DFT results

1. τ-Sc₂Ni₂₁B₆: DFT-r2SCAN magnetization 0.044 T, P(EF) -13 %
2. CrIrO4 [P2/c]: r2SCAN+U magnetization 0.20 T, P(EF) 84 %
3. CsCr(PO₄)₂ [C2/m]: r2SCAN+U magnetization 0.064 T, P(EF) 100 %
4. intermetallic Sc₆Co₅Cu [Immm]: DFT-r2SCAN magnetization 0.14 T, P(EF) 38 %
5. lithium calcium palladium fluoride (LiCaPdF₆) [P4₂nm]: DFT-r2SCAN magnetization 0.099 T
6. intermetallic Sc₆Ga₂Sn [Immm]: DFT-r2SCAN magnetization 0.10 T, P(EF) 53 %
7. Cs3NpBr6 [P21/c]: r2SCAN+rVV10 magnetization 0.11 T
8. lithium nickel platinum oxide (Li₃Ni₂PtO₆) [C2/m]: r2SCAN+U magnetization 0.32 T, P(EF) 100 %
9. Rb3AgMn2Br9 [P-3m1]: r2SCAN+U+rVV10 magnetization 0.23 T, P(EF) 100 %
10. intermetallic MgPd₁₄Ag [Amm2]: DFT-r2SCAN magnetization 0.19 T, P(EF) -57 %
11. intermetallic V₂CrMn [P4/mmm]: DFT-r2SCAN magnetization 0.15 T, P(EF) -63 %
12. intermetallic NbCoNi₄ [F4̄3m]: DFT-r2SCAN magnetization 0.35 T, P(EF) -5 %
13. Li2SrPuCl8 [P2/m]: r2SCAN+rVV10 magnetization 0.15 T
14. sodium lithium gadolinium iodide (Na₂LiGdI₆) [C2]: r2SCAN+rVV10 magnetization 0.22 T
15. cesium barium zinc fluoride (Cs₂BaZn₃F₁₂) [R3̄m]: DFT-r2SCAN magnetization 0.079 T, P(EF) -100 %
16. intermetallic Fe₃Co₂ [P4/mmm]: DFT-r2SCAN magnetization 2.47 T, P(EF) -21 % [experiment: Fe3Co2 (Im-3m): saturation magnetisation = 2.45 T (film, electrodeposited with 3 g/L reducer additive, unannealed, under 0.8% boron, VSM)]
17. EuMoON2 [P1]: DFT-r2SCAN magnetization 1.26 T, P(EF) 87 %
18. sodium cerium tin sulfide (Na₃CeSn₂S₆) [C2/m]: DFT-r2SCAN magnetization 0.029 T, P(EF) 9 %
19. rubidium nickel plutonium oxide (Rb₂NiPu₃O₁₂) [P1̄]: r2SCAN+U magnetization 0.23 T
20. Tl3Np3PuSe8 [R-3m]: r2SCAN+rVV10 magnetization 0.40 T, P(EF) 100 %
21. KEu₂Si₄O₁₀F [P2₁/c]: DFT-r2SCAN magnetization 0.63 T
22. V12O29 [P-1]: r2SCAN+U magnetization 0.047 T
23. copper cobalt oxide (Cu₅Co₁₃O₂₄) [Cm]: r2SCAN+U magnetization 0.00 T, lowest energy among non-FM spin configurations, referenced to FM -12 meV per magnetic atom
24. CaMg30TiO32 [P4/mmm]: r2SCAN+U magnetization 0.038 T
25. rubidium protactinium plutonium selenide (Rb₂Pa₂PuSe₆) [C2/m]: r2SCAN+rVV10 magnetization 0.25 T, P(EF) 100 %
26. intermetallic Ti₅Mn₄Al [P4/mmm]: DFT-r2SCAN magnetization 0.19 T, P(EF) -56 %
27. intermetallic YMg₁₄Mn [P6̄m2]: DFT-r2SCAN magnetization 0.15 T, P(EF) -4 %
28. HfCo4Ni [F-43m]: DFT-r2SCAN magnetization 1.03 T, P(EF) -64 %
29. TlCu2F8 [I422]: DFT-r2SCAN magnetization 0.083 T, P(EF) 100 %
30. Nb₃WTe₇Se [R3m]: r2SCAN+rVV10 magnetization 0.031 T, P(EF) -12 %
31. intermetallic Ba₃PdIn [C2/m]: DFT-r2SCAN magnetization 0.007 T, P(EF) -23 %
32. LaBi2O4Se [P4/mmm]: DFT-r2SCAN magnetization 0.079 T, P(EF) -96 %